{"formula": "Na₃Sn₂", "sg": "R3̄m, rhombohedral", "xc": "r2SCAN", "unit-cell volume (hexagonal axes) [Å³]": 861.6, "number of formula units Z": 6, "volume per atom [Å³]": 28.72}
{"formula": "TlMnF₆", "sg": "P1̄, triclinic", "xc": "r2SCAN+U", "unit-cell volume (8 atoms) [Å³]": 111.5, "volume per atom [Å³]": 13.94}
{"formula": "V₂In₂N", "sg": "R3̄m, rhombohedral", "xc": "MACE-MPA-0 (machine-learned potential)", "unit-cell volume (hexagonal axes, 15 atoms) [Å³]": 231.2, "volume per atom [Å³]": 15.41}
{"formula": "ZrVN2", "sg": "P4/mmm", "xc": "PBE", "unit-cell volume [Å³]": 43.17, "number of formula units Z": 1}
{"formula": "silver thioarsenate (Ag₃AsS₄)", "sg": "Pmn2₁, orthorhombic", "xc": "r2SCAN", "unit-cell volume [Å³]": 360.2, "number of formula units Z": 2}
{"formula": "La2NiIr", "sg": "Cm", "xc": "r2SCAN", "unit-cell volume (Z = 2) [Å³]": 224.4, "volume per atom [Å³]": 28.04}
{"formula": "SiGe", "sg": "P-6m2", "xc": "r2SCAN", "unit-cell volume [Å³]": 85.28, "number of formula units Z": 2, "volume per atom [Å³]": 21.32}
{"formula": "Ga₃AlO₆", "sg": "P1̄, triclinic", "xc": "r2SCAN", "unit-cell volume [Å³]": 203.4, "number of formula units Z": 2}
{"formula": "ZrNiGeSi", "sg": "Pmn2₁, orthorhombic", "xc": "HSE06", "unit-cell volume [Å³]": 119.8, "number of formula units Z": 2}
{"formula": "InBi₂S₄", "sg": "Pbam, orthorhombic", "xc": "PBEsol", "unit-cell volume [Å³]": 329.7, "number of formula units Z": 2}
{"formula": "ordered ZnS₀.₅Te₀.₅", "sg": "R3m, rhombohedral", "xc": "r2SCAN", "unit-cell volume (hexagonal axes) [Å³]": 287.4, "number of atoms in the cell": 12, "volume per atom [Å³]": 23.95}
{"formula": "Pt2Al3", "sg": "P-3m1", "xc": "LAK", "unit-cell volume (5 atoms) [Å³]": 80.80}
{"formula": "carbon dioxide (CO₂)", "sg": "C2, monoclinic", "xc": "PET-MAD-S 1.6 (machine-learned potential)", "unit-cell volume [Å³]": 217.7, "number of formula units Z": 8}
{"formula": "Zn₃S₂Te", "sg": "P3m1, trigonal", "xc": "PET-OMat-S (machine-learned potential)", "unit-cell volume [Å³]": 139.1, "number of atoms in the cell": 6, "volume per atom [Å³]": 23.18}
{"formula": "MnFePtAl", "sg": "F4̄3m, cubic", "xc": "WC", "unit-cell volume (16 atoms) [Å³]": 203.7}
{"formula": "vacancy-ordered double perovskite cesium tellurium chloride", "xc": "HSE06", "unit-cell volume [Å³]": 1233, "number of formula units Z": 4, "volume per atom [Å³]": 34.26}